[hybrid DFT (HSE06)] FMoO₄Sc (space group Pnma, no. 62): magnetic moment = 0.00 μB/formula unit
[DFT (PBEsol)] orthorhombic CuO₂Sr: magnetic moment = 0.16 μB/formula unit
[TPSS] FeLaO₃ (space group Imma, no. 74) (remark: other calculations of this phase find no net moment): magnetic moment = 2.99 μB/formula unit
[DFT (r2SCAN)] HfTiW4 (space group F-43m): magnetic moment = 0.00 μB/formula unit
[DFT (LDA)] Co₂IrNi (space group P4/mmm, no. 123) (remark: another spin order may be lower): magnetic moment = 3.67 μB/formula unit
[DFT (PBEsol)] antiperovskite Mn₄N (space group Pm-3m, no. 221): magnetic moment = 1.54 μB/formula unit
[DFT (r2SCAN)] BeRu₂Zr (space group Fm-3m, no. 225): magnetic moment = 0.00 μB/formula unit
[DFT (LDA)] CaF₅Ti (space group C2/c, no. 15): magnetic moment = 1.00 μB/formula unit
[DFT (PBE)] PbFe2SnO6 (space group Fm-3m) (remark: another spin order may be lower): magnetic moment = 6.85 μB/formula unit
[r2SCAN+rVV10] Tl3Te4 (space group I-43d): magnetic moment = 0.00 μB/formula unit
[DFT (r2SCAN)] V2PdAu2 (space group Immm): magnetic moment = 0.00 μB/formula unit
[DFT (PBEsol)] Th3N4 (space group R-3m): magnetic moment = 0.00 μB/formula unit
[mBJ] Ca₃HfMnO₉Ti (space group P3m1, no. 156) (remark: another spin order may be lower): magnetic moment = 3.0 μB/formula unit
[r2SCAN+rVV10] Ag₂F₄Ni (space group I4/mmm, no. 139): magnetic moment = 0.00 μB/formula unit
[DFT (r2SCAN)] brannerite-type CuO₆V₂ (space group C2/m, no. 12): magnetic moment = 0.00 μB/formula unit
[DFT (r2SCAN)] CaFe2O4-type BaGd₂O₄: magnetic moment = 0.00 μB/formula unit